Computed values

Task: estimate the PET-OMAD-S (machine-learned potential) result for monoclinic Ir₃AgCu₄ (space group Cm).
Answer: volume of the conventional unit cell (Z = 2) 211.5 Å³

Task: estimate the DFT-r2SCAN result for rhombohedral KAcCl₄ (space group R-3m).
Answer: conventional cell volume (hexagonal axes, Z = 3) 570.3 Å³

Task: estimate the SevenNet-l3i5 (machine-learned potential) result for hexagonal Ti₄C₂PS (space group P-6m2).
Answer: cell volume V (8 atoms) 100.2 Å³ and volume per atom 12.52 Å³

Q: What does r2SCAN+rVV10 give for monoclinic RbInO (space group C2/m)?
A: The unit cell volume (12 atoms) is 292.4 Å³.

Q: What does DFT-PBEsol give for monoclinic Sn₂C₃Si₃ (space group Cm)?
A: The cell volume (Z = 2) is 242.5 Å³.

Q: What does vdW-DF-cx give for Pb2S3 (space group R-3m)?
A: The unit-cell volume (hexagonal axes) is 359.4 Å³ and the number of formula units Z is 3.

Task: estimate the DFT-PBEsol result for trigonal BaPb₂S₃ (space group P-3m1).
Answer: cell volume V (Z = 1) 166.5 Å³ and volume per atom 27.75 Å³

Task: estimate the PET-MAD (a learned potential that was trained on r2SCAN), at its own relaxed structure and not DFT's result for antifluorite Li2S (space group Fm-3m).
Answer: volume of the unit cell (Z = 4) 184.2 Å³

Q: What does DFT-PBEsol give for monoclinic HfZrTiNi₄As₃P (space group Pm)?
A: The cell volume is 162.6 Å³, the number of formula units Z is 1 and the volume per atom is 14.78 Å³.

Task: estimate the DFT-PBEsol result for Zr4Ir4Si3Ge (space group Pm).
Answer: unit cell volume 191.5 Å³ and number of formula units Z 1

Task: estimate the optB88-vdW result for ZnAuAg2 (space group Pmm2).
Answer: unit cell volume 67.07 Å³ and number of formula units Z 1

Q: What does DFT-r2SCAN give for tetragonal BaCaHf₂O₆ (space group P4/mmm)?
A: The cell volume is 139.4 Å³ and the number of formula units Z is 1.

Q: What does DFT-r2SCAN give for monoclinic barium molybdate(VI) (space group P2₁/m)?
A: The volume of the unit cell is 207.0 Å³ and the number of atoms in the cell is 12.

Q: What does DFT-PBEsol give for orthorhombic LaAu₂Si₂ (space group Fmmm)?
A: The unit cell volume (Z = 4) is 381.3 Å³.

Q: What does GAM give for tetragonal Pb₃SnSeTe₃ (space group P4/mmm)?
A: The unit cell volume is 293.1 Å³, the number of formula units Z is 1 and the volume per atom is 36.63 Å³.

Task: estimate the MACE-MPA-0 (machine-learned potential) result for trigonal In₆PN₅ (space group P31m).
Answer: cell volume 208.4 Å³ and number of atoms in the cell 12